Calculations on the 57Fe Mössbauer spectrum of C18H24FeN14O6 [R-3] with r2SCAN+rVV10 yield an isomer shift (IS) at the Fe site relative to α-Fe of 0.44 mm/s, an iron quadrupole splitting Δ of -0.13 mm/s, an iron electric field gradient (Vzz) of -0.81 ×10²¹ V/m² and a Fe quadrupolar asymmetry parameter ηQ of 0.00.
Calculations on the Mössbauer signal from 57Fe nuclei in FeAs4 [C2221, no. 20] with r²SCAN yield an isomer shift (IS) at the Fe site relative to α-Fe of 0.30 mm/s, an iron quadrupole splitting Δ of -0.51 mm/s, an iron electric field gradient (Vzz) of -3.02 ×10²¹ V/m² and a Fe quadrupolar asymmetry parameter ηQ of 0.22.